DFT results

Calculations on SrBi4Te7 (space group P-3m1) with optB86b-vdW yield a unit cell volume of 421.7 Å³ and a number of formula units Z of 1.
With hybrid DFT (HSE06), we obtain for LiMg₂N₇Si₄ (space group P2₁, no. 4) a unit cell volume of 283.9 Å³ and a number of formula units Z of 2.
With r2SCAN+rVV10, we obtain for Cu₂GeMgSe₄ (space group Pc, no. 7) a volume of the unit cell of 357.6 Å³ and a number of atoms in the cell of 16.
With DFT (PBEsol), we obtain for cubic rubidium sulphide a unit-cell volume of 452.7 Å³ and a number of atoms in the cell of 12.
With hybrid DFT (HSE06), we obtain for palladium dichloride (PdCl₂) (space group Pa3̄, no. 205) a unit-cell volume of 230.0 Å³ and a number of formula units Z of 4.
Calculations on F₅MnV (space group C2/c, no. 15) with DFT (r2SCAN) yield a unit cell volume of 368.2 Å³, a number of atoms in the cell of 28 and a volume per atom of 13.15 Å³.
Calculations on MoSiC2 (space group P3m1) with DFT (PBE) yield a unit cell volume (8 atoms) of 93.48 Å³ and a volume per atom of 11.68 Å³.
With DFT (PBEsol), we obtain for half-Heusler TiPdSn (space group F-43m) a unit cell volume (Z = 4) of 230.2 Å³ and a volume per atom of 19.19 Å³.